At the HSE level, Hf5C4Se (R-3m) shows a volume of the unit cell (hexagonal axes) of 416.9 Å³ and a number of atoms in the cell of 30.